DFT results

compound  space group  theory  remark  result
Ca3Pd2Ga3Ge  P-62m  PET-OMAD-S (machine-learned potential)  -  unit-cell volume 179.0 Å³; number of atoms in the cell 9
ZnSiN2 (zinc silicon nitride)  R3m  RPBE+U  -  unit-cell volume (hexagonal axes, Z = 3) 127.1 Å³
Sr2ZnSbAs  Cmc21  r2SCAN+D4  -  unit-cell volume (Z = 4) 596.6 Å³; volume per atom 29.83 Å³
ZnCuS2  P-4m2  PBEsol  -  unit-cell volume (4 atoms) 72.08 Å³
Gd3InO6  Ia-3  r2SCAN  -  unit-cell volume (Z = 8) 1209 Å³
Sr2Bi2O2Te3  C2/m  r2SCAN  -  unit-cell volume (18 atoms) 516.4 Å³
C14 Laves phase DyMg2  -  r2SCAN  -  unit-cell volume 308.3 Å³; number of formula units Z 4
Rb2LiPBr6  Fm-3m  r2SCAN+rVV10  -  unit-cell volume 1158 Å³; number of formula units Z 4; volume per atom 28.95 Å³
gamma′-Ni3Al  Pm-3m  B3LYP  -  unit-cell volume (Z = 1) 45.68 Å³
Na2HgCl4 (disodium tetrachloromercurate)  Cmmm  r2SCAN  -  unit-cell volume (Z = 2) 353.9 Å³
Li2CaH4  Cmmm  r2SCAN  -  unit-cell volume (Z = 2) 153.3 Å³
SiO2 (silicon(IV) oxide)  Cmce  rigid-ion Morse (force field)  -  unit-cell volume 846.9 Å³; number of atoms in the cell 48
Mg2HgZnSe4  P3m1  PET-OMat-S (machine-learned potential)  -  unit-cell volume 216.3 Å³; number of formula units Z 1
CdMnSe2  R-3m  LDA  -  unit-cell volume (hexagonal axes, 12 atoms) 241.7 Å³
HfTiO4  I-4m2  revPBE  -  unit-cell volume (12 atoms) 158.2 Å³
Ta5C6  Cmmm  PET-MAD-S 1.6 (machine-learned potential)  doubtful: the cells may differ in a second way, such as a distortion that only some of them made, so their differences needn't come from the stated change  unit-cell volume 260.3 Å³; number of atoms in the cell 22
L12 LaPd3  Pm-3m  PBE  -  unit-cell volume 75.72 Å³; number of atoms in the cell 4
Hf2AuN  Cmcm  r2SCAN  -  unit-cell volume (Z = 4) 247.7 Å³
TiNiIrGa  F-43m  r2SCAN  -  unit-cell volume (16 atoms) 217.0 Å³
SrCu2Al3  P6/mmm  HSE06  -  unit-cell volume 109.2 Å³; number of atoms in the cell 6
MgCdZnTe2Se  C2  r2SCAN+SOC  -  unit-cell volume (Z = 4) 722.9 Å³
FeNi3  P4/mmm  rVV10  not the ground state  unit-cell volume (Z = 1) 45.05 Å³
Pt2NiCu3  C2/m  EAM (force field)  -  unit-cell volume 144.8 Å³; number of formula units Z 2
GaAl2P3  Imm2  r2SCAN  -  unit-cell volume 244.9 Å³; number of atoms in the cell 12
Pb6PAs3  R-3m  PBEsol  -  unit-cell volume (hexagonal axes) 965.7 Å³; number of atoms in the cell 30
A-site-ordered perovskite YCu3Mn4O12  -  r2SCAN+U  -  unit-cell volume (Z = 2) 382.0 Å³; volume per atom 9.550 Å³
BaSrGa2F10  Imm2  PBEsol  -  unit-cell volume 439.0 Å³; number of atoms in the cell 28
Ga4SeS3  Cm  HSE06+D3(BJ)  -  unit-cell volume (16 atoms) 344.0 Å³; volume per atom 21.50 Å³
ThOs4B4  P42/n  r2SCAN  -  unit-cell volume (18 atoms) 230.8 Å³; volume per atom 12.82 Å³
WMoS4  P-6m2  rev-vdW-DF2  -  unit-cell volume 107.5 Å³; number of atoms in the cell 6
Co4Rh2O9  P-3c1  r2SCAN  -  unit-cell volume 274.8 Å³; number of formula units Z 2
Ti3AlC  Pm-3m  SevenNet-l3i5 (machine-learned potential)  -  unit-cell volume (5 atoms) 73.10 Å³